crystal; symmetry; system; measured; theory; paramagnetic DMFT band gap [eV]; mass enhancement m*/m from DFT+DMFT; linear specific-heat coefficient γ (DMFT, per f.u.) [mJ/(mol K²)]; maximum single-axis long-lived local moment of the paramagnetic phase from DMFT [μB]; largest unscreened (instantaneous) local moment along one axis within DMFT [μB]
Cr₂AlC MAX phase; #194; double counting: fixed, kelvin: 600; "Cr2AlC (Cr2AlC type, P63/mmc): Sommerfeld coefficient = 15.12 mJ/(mol K²) (specific heat); Cr2AlC (MAX phase, P63/mmc): band gap = 0 eV (a metal, no gap)"; PBEsol+DMFT at 600 K with a fixed double counting, paramagnetic; 0.0; 1.5; 10.7; 0.4; 1.99